DFT results

trigonal Mo2SeS3 (P3m1), neutral V_S, 1a position, fractional coordinates 0, 0, 0.37, sulfur-rich environment | r2SCAN+rVV10 | defect formation energy (no ionic relaxation): 3.35 eV | total moment difference (final − initial): 0.0 μB
ScTiFe4 (F-43m), neutral Ti vacancy, Ti-rich | r2SCAN meta-GGA | defect formation energy (no ionic relaxation): 4.40 eV | total moment difference (final − initial): 1.2 μB
B2 YCd, neutral V_Y, Y-rich regime | r2SCAN meta-GGA | defect formation energy (no ionic relaxation): 2.08 eV
wurtz-stannite Cu2HgSiSe4, neutral V_Si, Si-rich regime | r2SCAN meta-GGA | defect formation energy (no ionic relaxation): 3.39 eV